chalcopyrite magnesium germanium phosphide was studied in r2SCAN+rVV10, where its density equals 3.02 g/cm³, its energy above competing phases equals 12 meV/atom and its cohesive energy equals 3.64 eV/atom. Experiment gives MgGeP2 (sphalerite, F-43m) a density of 2.92 g/cm³ (298 K, X-ray).

Within r2SCAN+rVV10, LiTaOF4 (C2/m) is found to have a density of 5.21 g/cm³, an energy above competing phases of 28 meV/atom and a cohesive energy of 5.71 eV/atom.

Within r2SCAN+rVV10, Ti2Mo3Si3 (P1) is found to have a density of 6.77 g/cm³, a cohesive energy of 5.91 eV/atom and a states at Fermi level of 0.574 per eV per atom.

Within r2SCAN+rVV10, Cs6S11 (Cm) is found to have a density of 3.39 g/cm³, an energy above competing phases of 33 meV/atom and a cohesive energy of 3.15 eV/atom.